Formula & Space group & Case & Theory & Result \\
\hline
orthorhombic PNF2 & No. 36 & copper interstitial & HSE06 & transition level ε(+/−) measured from the VBM 3.90 eV; transition level ε(+/−) measured down from the CBM 3.76 eV \\
rhombohedral Al7Cu2Gd2Ca & No. 166 & - & r2SCAN & average Bader volume per Ca atom 14.0 Å3; average Bader volume per Gd atom 19.4 Å3; average Bader volume per Cu atom 22.8 Å3; average Bader volume per Al atom 18.0 Å3 \\